When Ir5NiNb2 [Amm2] is calculated with DFT-r2SCAN, the cell volume is 231.4 Å³ and the number of formula units Z is 2.

When RuTa [P4/mmm] is calculated with PET-OMAD-S (machine-learned potential), the cell volume (2 atoms) is 30.92 Å³.

We ran PET-OMat-S (machine-learned potential) on Zn2BeSeTe2 [P3m1] and found that its cell volume is 151.5 Å³, its number of atoms in the cell is 6 and its volume per atom is 25.25 Å³.

When SnZrSe4 [P2/m] is calculated with PBE+D3(BJ), the cell volume is 151.1 Å³ and the number of formula units Z is 1.

When Al2BeO4 [Pnma] is calculated with r²SCAN, at 300 K with vibrations, the cell volume is 230.4 Å³, the number of atoms in the cell is 28 and the volume per atom is 8.230 Å³.

We ran DFT-PBEsol on Sr3CaPd4Cu2Ge6 [Cm] and found that its cell volume is 641.4 Å³ and its number of atoms in the cell is 32.

When Hf2CN4 [P-3m1] is calculated with SevenNet-0 (machine-learned potential), the cell volume (7 atoms) is 85.86 Å³.

We ran DFT-r2SCAN on CsZnP [P63/mmc] and found that its cell volume (Z = 2) is 169.9 Å³ and its volume per atom is 28.31 Å³.